Computed values

Within PBE+U, CoTa2O6 (P42/mnm) is found to have a Co spin moment of 2.59 μB.